Simulation summary

## dyscrasite (Ag₃Sb) (Pmm2)
DFT-HSE06 results
calculated band-gap energy: 0.00 eV
observed: Ag3Sb (phase not stated): band gap 0 eV (metallic, no gap)

## LiScGa2Cl6 (P21/c)
DFT-HSE06 results
calculated band-gap energy: 4.00 eV

## In₂HfI₂Cl₄ (C2/m)
DFT-HSE06 results
calculated band-gap energy: 2.87 eV

## Ca₂SF₂ (P-3m1)
DFT-r2SCAN results
calculated band-gap energy: 4.04 eV

## T′-La2CuO4 (I4/mmm)
r²SCAN-L results
calculated band-gap energy: 0.00 eV

## Pd2Cl5F3 (Cm), -3.6% biaxial strain in the (001) plane
PBE0 results
calculated band-gap energy: 2.03 eV

## Mg3ZnSe4 (Cm)
GW (G0W0@HSE06) results
calculated band-gap energy: 3.88 eV

## Ca₂Cu₂ZnO₂S₂ (I4/mmm), -1.5% biaxial strain in the (100) plane
DFT-PBEsol results
calculated band-gap energy: 0.65 eV